{"compound": "Cs6Au2Br3Cl", "space_group": "C2/m", "method": "r²SCAN+rVV10", "atomic volume [A^3/atom]": 45.6}
{"compound": "Mg(NH3)2Cl2", "space_group": "#74", "method": "r²SCAN+rVV10", "remark": "without LO-TO splitting", "top zone-centre optical mode [1/cm]": 3520}